Calculated properties

Task: estimate the r2SCAN+rVV10 result for triclinic ZnInBr₃ (#1).
Answer: nearest neighbours (Zn–Br) 2.35 Å and nearest neighbours (In–Br) 3.20 Å

Q: What does r2SCAN+rVV10 shifted to the HSE06 gap give for cubic LiTl₂InCl₆ (#225)?
A: The onset of direct absorption at 10 per μm is 5.55 eV, the direct absorption at 589 nm is 0.00 per μm and the efficiency of an ideal solar cell 0.5 μm thick by direct absorption is 0.0 %.

Task: estimate the r2SCAN+rVV10 result for the (101) surface of CoC2N4H2 (Pnnm) (remark: the crystal distorts in a learned potential).
Answer: surface semilocal electron affinity 4.06 eV and surface semilocal ionisation energy 4.91 eV

Q: What does r2SCAN meta-GGA give for monoclinic WMn₃B₄ (#6)?
A: The shear modulus is 188 GPa, the Young's modulus is 453 GPa, the Poisson ratio is 0.20, the density is 8.98 g/cm³, the hydrostatic bulk modulus is 254 GPa and the universal anisotropy index is 0.14.

Q: What does r2SCAN+U give for monoclinic Ca₂Ni₃O₈ (#12) (at a temperature of 300 K)?
A: The lattice thermal conductivity (a) is 15 W/(m K), the lattice thermal conductivity (b) is 21 W/(m K) and the lattice thermal conductivity (c) is 24 W/(m K).

Q: What does HSE06 hybrid DFT give for tetragonal CoCrS₂ (#115)?
A: The calculated band gap is 0.00 eV.

Q: What does MACE-MPA-0 (machine-learned potential) give for tetragonal Sc₅Tl₃ (#123) (remark: doubtful: it relaxed to a cell whose proportions differ from the given one's by over 8%)?
A: The shear modulus (Hill average) is 24.42 GPa, the Young's modulus (Hill average) is 64.54 GPa, the elastic constant C11 is 95.58 GPa, the elastic constant C12 is 39.37 GPa, the elastic constant C13 is 55.27 GPa and the elastic constant C33 is 61.16 GPa.

Q: What does r2SCAN with HSE06 band edges give for the point defect V_In in tetragonal BaLa₂In₂O₇ (#136) (in the growth limit that most favours this defect)?
A: The formation energy with Fermi level at valence band top (charge -3) is 8.16 eV.

Task: estimate the r2SCAN shifted to the HSE06 gap result for orthorhombic Cd₂ZnS₃ (#44).
Answer: refractive index at long wavelengths 2.30, electronic permittivity 5.27, refractive index at 589 nm 2.45, birefringence at long wavelengths 0.015, birefringence at 589 nm 0.014 and onset of direct absorption at 1 per μm 2.42 eV

Q: What does HSE06 hybrid DFT give for orthorhombic CaO₃ (#41) (+1.5% (001) biaxial strain, out-of-plane dimension fixed)?
A: The calculated smallest direct gap is 4.647 eV.

Task: estimate the HSE06 hybrid DFT result for the Si₀.₅Ge₀.₅/Si(110) heterojunction with Li incorporated interstitially at the interface (1.19×10¹⁴ atoms/cm²) (remark: the alloy is an ordered stand-in).
Answer: segregation energy (from the interior of Si) -0.09 eV, segregation energy (from the interior of Si0.5Ge0.5) 0.01 eV and partition energy (inside Si0.5Ge0.5 less inside Si) -0.10 eV

Task: estimate the r2SCAN+rVV10 result for Rb2KNaCl4 (Imma).
Answer: field gradient Vzz (K) -1.18 ×10²¹ V/m², field gradient's asymmetry (K) 0.50, quadrupole coupling size (K) 1.71 MHz, highest NQR line (K) 0.892 MHz, field gradient Vzz (Na) 0.23 ×10²¹ V/m² and field gradient's asymmetry (Na) 0.86